1. Be6As2Se3 in I-4m2, bands: hse06, direction: fastest, kelvin: 300, field: 100, length: 50: ensemble Monte Carlo (on r2SCAN's valleys corrected by HSE06) electron mobility parallel to the electric field (Monte Carlo) 570 cm2/V·s